DFT results

formula & symmetry & system & method & remark & result \\
\hline
orthorhombic GaTa5B2 & #69 & nitrogen atom occupying a boron lattice site (NB), sublattice concentration 1/8 & rev-vdW-DF2 & - & DOS within ~0.4 eV of EF 0.430 states/eV per atom \\
orthorhombic ScCaBO4 & #62 & - & DFT-r2SCAN & - & theoretical density 3.34 g/cm3; E_compound − E_competing phases 80 meV/atom; crystal binding energy relative to isolated atoms 6.66 eV per atom \\
rhombohedral lead titanium oxide & #167 & - & DFT-r2SCAN & - & 11 component of the elastic stiffness tensor in Voigt notation 312 GPa; 12 component of the elastic stiffness tensor in Voigt notation 143 GPa; 13 component of the elastic stiffness tensor in Voigt notation 122 GPa; 33 component of the elastic stiffness tensor in Voigt notation 327 GPa; 44 component of the elastic stiffness tensor in Voigt notation 89.9 GPa; 14 component of the elastic stiffness tensor in Voigt notation 20.2 GPa \\
monoclinic GaLaBr4 & #12 & - & r²SCAN+rVV10 shifted to the HSE06 gap & - & long-wavelength index of refraction 2.01; high-frequency relative permittivity 4.06; n at 589 nm 2.10; long-wavelength birefringence 0.155; 589 nm birefringence 0.191; Abbe number Vd 16 \\
tetragonal hafnium silicon telluride & #129 & - & r²SCAN+rVV10 & metallic, and in good metals electrons carry most of the heat & electronic thermal conductivity at 300 K from the Wiedemann–Franz law (r2SCAN) 45 W/(m K); Pugh's ductility index (B/G) 1.25; longitudinal sound velocity 3.66 km s⁻¹; sound velocity vT (shear mode) 2.28 km s⁻¹; average sound velocity 2.51 km s⁻¹; θ_Debye 266 K; minimum lattice thermal conductivity 0.58 W/(m K) \\
tetragonal RhZrSc4 & #123 & - & DFT-PBEsol & - & frequency of the lowest Γ-point optical mode (negative values denote imaginary frequencies) 71.73 cm^-1; phonon-limited basal-plane resistivity at 300 K 58.78 μΩ cm; ρc (phonon-limited, 300 K) 90.71 μΩ cm; electron-phonon coupling parameter 0.485; average distance an electron travels between collisions at 300 K 2.628 nm \\
Zn3CuO4 & P-43m & - & mBEEF & - & mean atomic volume 12.0 Å³ per atom \\
Rb5I4Br & Immm & - & r²SCAN+rVV10 shifted to the HSE06 gap & - & long-wavelength index of refraction 1.68; high-frequency relative permittivity 2.83; n at 589 nm 1.72; long-wavelength birefringence 0.002; 589 nm birefringence 0.002; Abbe number Vd 29 \\
orthorhombic AuLaSi & #71 & - & DFT-r2SCAN & - & unscreened free-electron (Drude) plasma energy 2.48 eV; lowest of the three principal unscreened plasma energies 2.38 eV; lowest plasmon energy ħω_pl 12.88 eV; total solar absorptance of an opaque surface 50 %; visible light transmittance of a 10 nm film 31 %; spectral width of the indefinite-permittivity range 0.00 eV \\
tetragonal SnMgEr & #139 & - & DFT-r2SCAN & - & R at λ = 450 nm 44 %; R at λ = 550 nm 47 %; R at λ = 633 nm 44 %; R at λ = 650 nm 43 % \\
rock-salt NaCl & Fm-3m & electrons & HSE06 + spin-orbit coupling & - & maximum S²σ/τ at 300 K 2.6 ×10¹⁰ W/(m K² s); maximum S²σ/τ at 600 K 7.3 ×10¹⁰ W/(m K² s); maximum S²σ/τ at 900 K 13 ×10¹⁰ W/(m K² s) \\
double perovskite ScSr2SbO6 & #14 & scandium antisite on the antimony site (ScSb), growth conditions giving the lowest defect formation energy & r²SCAN with HSE06 band edges & further charges may be stable & formation energy (charge -1, Fermi level at VBM) 3.57 eV; formation energy (charge -2, Fermi level at VBM) 4.82 eV \\
alpha-lanthanum disulphide & - & at T = 300 K & DFT-r2SCAN & - & third-order anharmonic force in classically sampled thermal configurations as a percent of the harmonic force 17; percent of heat-carrying phonon scattering due to four-phonon processes 5; percentage contribution of tunneling to thermal conductivity 5 \\
Ga3Al2P3S3 & Pmm2 & P vacancy, site 1c at 0.5 0 0.74, in the growth that favours it most & r²SCAN with HSE06 band edges & further charges may be stable & formation energy (charge -3, Fermi level at VBM) 8.33 eV \\
amorphous GeAsTe (atomic ratio Ge:As:Te = 34:32:34) & - & - & r²SCAN+rVV10 & a learned potential made the glass & mass per unit volume 5.20 g/cm3 \\
cubic OsSr2H6 & #225 & - & DFT-r2SCAN & - & electron Fröhlich parameter αe 2.82; electron-polaron binding energy Eb 94 meV; electron polaron effective mass 1.4 m0; hole Fröhlich coupling constant 10.0; average energy of the polar longitudinal-optic modes 32 meV \\
monoclinic Ga2Ba3 & #15 & - & DFT-r2SCAN & - & 46 component of the elastic stiffness tensor in Voigt notation 1.2 GPa \\
monoclinic Zn2GeBr6 & #15 & - & r²SCAN+rVV10 & - & E_form -0.82 eV per atom \\
orthorhombic ordered Ga0.5Al0.5P0.625As0.375 & #25 & - & DFT-PBEsol & - & n at 193 nm 1.172; 193 nm extinction coefficient 2.796; long-wavelength refractive index n∞ averaged over polarisation directions 3.200 \\
orthorhombic NiFe3 & #65 & (112) facet & DFT-r2SCAN & - & surface energy γ 2.40 J m⁻² \\
Ba0.75Sr2.25GeO & #62 & disordered solid solution & r²SCAN+rVV10 & - & mean nearest-neighbour Ba–O distance 2.68 angstrom; mean nearest-neighbour Sr–O distance 2.56 angstrom \\
monoclinic MgCa2PoO6 & #14 & - & DFT-r2SCAN & - & energy above the hull (EAH) 0.0 meV/atom; crystal binding energy relative to isolated atoms 4.81 eV per atom; theoretical density 5.47 g/cm3; formation energy per atom including spin-orbit coupling -2.231 eV per atom \\
rhombohedral Pt7Pd2La3 & #166 & - & DFT-r2SCAN & metallic, and in good metals electrons carry most of the heat & Pugh's ductility index (B/G) 3.04; longitudinal sound velocity 4.02 km s⁻¹; sound velocity vT (shear mode) 1.92 km s⁻¹; average sound velocity 2.16 km s⁻¹; θ_Debye 240 K; minimum lattice thermal conductivity 0.61 W/(m K) \\
tetragonal ZnSr3ON2 & #123 & (001) facet & r²SCAN+rVV10 & may be polar & surface energy γ 0.88 J m⁻² \\
monoclinic HgPb2Cl4 & #12 & - & r²SCAN+rVV10 shifted to the HSE06 gap & - & refractive index n along [010] at λ = 589 nm 2.14; RI at 589 nm (11° from the c axis) 2.16; refractive index at 589 nm in a direction 35° from the a axis 2.59 \\
cubic PtIrMgSc & #216 & - & DFT-r2SCAN & - & density of states at the Fermi level with spin-orbit coupling 0.19 per eV per atom; SOC-corrected cohesive energy 5.25 eV per atom \\
amorphous In3SbTe2 & - & - & r²SCAN+rVV10 & a learned potential made the glass & phonon heat capacity Cv(500 K) in the harmonic approximation 0.206 J g⁻¹ K⁻¹; phonon heat capacity Cv(600 K) in the harmonic approximation 0.206 J g⁻¹ K⁻¹ \\
cubic Cu7LaO12 & #204 & - & r²SCAN+U & - & site magnetic moment (max.) 0.84 μ_B; μ0M 0.00 T; FM stabilisation energy against the most favourable competing order -217 meV per magnetic atom \\
orthorhombic AlInZnO4 & #63 & - & DFT-r2SCAN & without LO-TO splitting & top zone-centre optical mode 790 cm^-1 \\
amorphous In–Zn–O (27.6 at.% In, 15.5 at.% Zn and 56.9 at.% O) & - & - & r²SCAN+rVV10 & a learned potential made the glass & average BEC of In 3.22 e; average BEC of O -2.15 e; average BEC of Zn 2.14 e \\
BaMg2In2N4 & P42/n & - & DFT-r2SCAN & - & theoretical density 5.65 g/cm3; E_compound − E_competing phases 27 meV/atom; crystal binding energy relative to isolated atoms 3.85 eV per atom \\
BaOs2O6 & P-31m & - & SevenNet-l3i5 (machine-learned potential) & - & frequency of the lowest Γ-point optical mode (negative values denote imaginary frequencies) 80.02 cm^-1 \\